First-principles data

Compound & Space group & System & Functional & Remark & Result & measured \\
\hline
Ti2ZnC & P63/mmc & - & DFT (r2SCAN) & - & Ti 3d partial density of states at the Fermi level per eV per Ti atom 0.79; Zn 3d partial density of states at the Fermi level per eV per Zn atom 0.015; C 2p partial density of states at the Fermi level per eV per C atom 0.080 & - \\
Tl$_2$MgNiAl$_{10}$F$_{36}$ & P$\bar{1}$ & temperature: 300 & Boltzmann equation in r2SCAN & - & mean phonon Γ/ω (r2SCAN, 300 K) 2.1 %; fractional contribution of intermode tunnelling to κ$_{ph}$ at room temperature from the phonon Boltzmann equation in r2SCAN 40.15 % & - \\
Ta$_4$Co$_8$CuAl$_3$ & Pm$\bar{3}$m & - & PBEsol+DMFT at 600 K with a fixed double counting, paramagnetic & - & paramagnetic DMFT band gap 0.0 eV; DFT+DMFT mass enhancement factor 1.80; DMFT-calculated electronic heat capacity coefficient per f.u. 93.0 mJ/(mol K²); largest DMFT instantaneous on-site magnetic moment (z component) 1.46 Bohr magnetons; largest long-lived local moment of the paramagnet along a single axis from dynamical mean-field theory 0.46 Bohr magnetons & - \\
CoIr$_4$Zn & P4/mmm & at the lattice parameters of CoPt$_4$Zn & rVV10 & - & calculated bandgap energy 0.0 eV & - \\
cubic GaAs(111)A covered by tetragonal Ag$_2$BaGeS$_4$(100), coincidence cell 2 & - & - & r2SCAN+rVV10 with HSE06 band edges & - & valence-band offset (Ag$_2$BaGeS$_4$ minus GaAs) 0.145 eV; conduction-band offset (Ag$_2$BaGeS$_4$ minus GaAs) 0.465 eV & - \\
ZrCu$_2$Al$_5$ & I4/mmm & - & DFT (r2SCAN) & - & unscreened intraband plasma energy 5.17 eV; lowest bare plasma energy over all polarisations 3.44 eV; lowest plasmon energy ħω_pl 16.81 eV; α$_s$ (opaque sample) 40 %; visible light transmittance of a 10 nm film 17 %; spectral extent of optical hyperbolicity 0.14 eV & - \\
Zn3V2O8 & Cmce & - & DFT (r2SCAN) & - & phonon free energy at 50 K 69 meV atom⁻¹; phonon free energy at 100 K 67 meV atom⁻¹; phonon free energy at 200 K 58 meV atom⁻¹; phonon free energy at 298 K 42 meV atom⁻¹; phonon free energy at 600 K -45 meV atom⁻¹; phonon free energy at 1000 K -214 meV atom⁻¹ & - \\
pyrite-type palladium pernitride & - & T = 600 K & DFT (r2SCAN) & - & κ$_L$ 6.5 W/(m·K); lattice thermal conductivity κ$_{pure}$ of isotopically pure material 6.6 W/(m·K); lattice thermal conductivity at a grain size of 100 nm 5.2 W/(m·K); thermal diffusivity α (lattice only) 1.9 mm²/s; isochoric heat capacity per unit volume 3.48 MJ/(m³ K); heat-capacity-weighted anharmonic phonon linewidth as a percentage of frequency 4.2 & - \\
RhNbO4 & P2/c & at 300 K & DFT (r2SCAN) & - & median heat-carrier MFP 61 nm; median group velocity of heat-carrying phonons 3.5 km/s; median heat-carrier lifetime 14 ps & - \\
film of Rh(111) on zircon-type HfSiO$_4$(100) & - & - & r2SCAN+rVV10 & - & interface spacing 2.03 angstrom & - \\
C$_{22}$H$_{40}$N$_2$O$_4$ & P$\bar{1}$ & - & r2SCAN+SOC & - & SOC-induced valence-band spin splitting 0.00 meV; α (VB spin splitting) 0.00 eV Å; conduction-band spin splitting 0.00 meV; conduction-band spin-splitting constant α 0.00 eV Å & - \\
Ta2PtAl3 & R-3m & - & DFT (r2SCAN) & - & modulus of rigidity (G) 126 GPa; Young's modulus E 312 GPa; Poisson's ratio (μ) 0.23; mass density 11.4 g/cc; bulk modulus B 193 GPa; Ranganathan–Ostoja-Starzewski anisotropy index 0.03 & - \\
Ti$_3$Se$_4$STe & Cm & - & HSE06+D3(BJ) & doubtful: it includes the strain energy of another functional's geometry & ΔH$_f$ -1.2 eV per atom & - \\
Au$_2$InAlTe$_4$ & I$\bar{4}$ & - & r2SCAN+rVV10 & - & energy above hull (E$_{hull}$) 46 meV atom⁻¹; E$_{coh}$ per atom 3.27 eV per atom; mass density 6.98 g/cc; formation enthalpy with spin-orbit coupling -0.256 eV per atom & - \\
iron monoboride (FeB) & P$\bar{6}$m2 & (11$\bar{2}$0)-plane biaxial strain: +2.25% & hybrid DFT (HSE06) & - & lowest q = 0 optical phonon frequency ν$_{opt}$ (minus sign if imaginary) 525.3 1/cm & - \\
F-43m AlP(110) on I-42d ZnSiAs2(110) & - & - & r2SCAN+rVV10 with HSE06 band edges & not checked against measurements & valence-band offset (AlP minus ZnSiAs$_2$) -1.08 eV; conduction-band offset (AlP minus ZnSiAs$_2$) -0.51 eV & - \\
SrVF5 & C2/c & - & r2SCAN+U and HSE06 & - & high-frequency dielectric constant ε$_∞$ 2.09; ionic dielectric constant 3.85; index of refraction 1.44; birefringence 0.037; reflectance in the transparent region below the gap 0.033; high-frequency polarizability α$_∞$ 7.15 Å³ per formula unit & - \\
Pt4Cu & R-3m & - & DFT (r2SCAN) & - & Pt 5d partial density of states at the Fermi level per eV per Pt atom 1.31; Cu 3d partial density of states at the Fermi level per eV per Cu atom 0.41 & - \\
Na$_4$PbSi$_2$Te$_6$ & C2 & - & r2SCAN+rVV10 & - & principal EFG component V$_{zz}$ at the Pb site 0.74 ×10²¹ V/m²; EFG asymmetry (Pb) 0.57; principal EFG component V$_{zz}$ at the Si site -2.70 ×10²¹ V/m²; EFG asymmetry (Si) 0.07 & - \\
ZrSiO4 & I41/amd & at 600 K & DFT (r2SCAN) & - & phonon frequency below which 50% of the heat is carried 112 1/cm; phonon frequency below which 90% of the heat is carried 310 1/cm & - \\
Er3CuSnS7 & P63 & S vacancy, site 6c at 0.08 0.56 0.25, in the growth that favours it most & r2SCAN with HSE06 band edges & further charges may be stable & ΔH$_f$ (E$_F$ = E$_{VBM}$ + E$_g$/2) 1.19 eV & - \\
CF$_2$OS & P2$_1$/c & (010)-plane biaxial strain: -0.75% & r2SCAN+rVV10 & - & cell volume per atom 15 A^3/atom & - \\
CsAgHfSe$_3$ & P2$_1$/m & - & r2SCAN+rVV10 & - & calculated bandgap energy 0.9 eV & - \\
CsGdS$_4$ & P4/nbm & - & r2SCAN+rVV10 & - & basal-plane hole effective mass 0.38 m0 & - \\
Sc$_3$Ni$_4$Ga$_2$ & C2/m & - & DFT (r2SCAN) & - & Sc 3d partial density of states at the Fermi level per eV per Sc atom 0.62; Ni 3d partial density of states at the Fermi level per eV per Ni atom 0.43; Ga 4s partial density of states at the Fermi level per eV per Ga atom 0.027; Ga 4p partial density of states at the Fermi level per eV per Ga atom 0.43 & - \\
CuAu-I ordered InGaAs2 & P-4m2 & - & G0W0 with spin-orbit coupling & - & calculated bandgap energy 0.5 eV & Ga0.5In0.5As (alloy, F-43m): band gap = 0.72 eV (polycrystal, 300 K, direct, n = 5e16 to 2.5e18 cm-3, photoconductivity) \\
MoSeCl & P$\bar{1}$ & - & hybrid DFT (HSE06) & - & calculated bandgap energy 1.5 eV & - \\
Ti4CuAlC2 & P-6m2 & - & DFT (r2SCAN) & - & unscreened intraband plasma energy 3.39 eV; lowest bare plasma energy over all polarisations 2.16 eV; lowest plasmon energy ħω_pl 15.98 eV; α$_s$ (opaque sample) 48 %; visible light transmittance of a 10 nm film 30 %; spectral extent of optical hyperbolicity 0.00 eV & - \\
Ti$_{12}$PdZn$_3$ & P4/mmm & - & DFT (r2SCAN) & - & principal EFG component V$_{zz}$ at the Pd site -2.31 ×10²¹ V/m²; EFG asymmetry (Pd) 0.48; modulus of the palladium nuclear quadrupole coupling e²Qq/h 36.9 MHz; highest nuclear quadrupole resonance frequency of palladium 10.6 MHz & - \\
CuC$_4$N$_{10}$H$_{10}$Br$_2$ & P$\bar{1}$ & - & r2SCAN+rVV10 & - & modulus of the bromine nuclear quadrupole coupling e²Qq/h 193 MHz; highest nuclear quadrupole resonance frequency of bromine 97.3 MHz & - \\
tetragonal Ta$_2$Se(001)/hexagonal GaN(11$\bar{2}$0) & - & - & r2SCAN+rVV10 with HSE06 band edges & this method failed a lab check: a barrier's change between two metals on one substrate & n-type Schottky barrier height 0.837 eV; p-type Schottky barrier height 2.36 eV & - \\
Ag$_2$Sn & C2/m & - & DFT (r2SCAN) & - & real relative permittivity (n² − k²) at 633 nm -19; imaginary relative permittivity (2nk) at 633 nm 17 & - \\